{"formula": "fcc platinum", "case": "ε_[001] = +2%, uniaxial", "xc": "DFT-r2SCAN", "in-plane ρ_0 × λ (⊥ c) [10⁻¹⁶ Ω m²]": 3.623, "ρ_0λ along c [10⁻¹⁶ Ω m²]": 3.680, "E(ε) − E(0) [meV/atom]": 2.588, "σ (uniaxial, tension positive) [GPa]": 2.912}
{"formula": "rhombohedral LaCuGa₂", "sg": "#166", "xc": "DFT-r2SCAN", "in-plane ρ_0 × λ (⊥ c) [10⁻¹⁶ Ω m²]": 13.18, "ρ_0λ along c [10⁻¹⁶ Ω m²]": 21.18}
{"formula": "NbTa2C2", "sg": "R-3m", "xc": "DFT-PBEsol", "in-plane ρ_0 × λ (⊥ c) [10⁻¹⁶ Ω m²]": 15.64, "ρ_0λ along c [10⁻¹⁶ Ω m²]": 9.465, "Poisson's ratio from the Hill-averaged bulk and shear moduli": 0.248, "polycrystalline longitudinal sound velocity [km/s]": 6.330, "transverse elastic wave velocity in the polycrystal [km/s]": 3.663, "Debye temperature from elastic constants [K]": 520.4}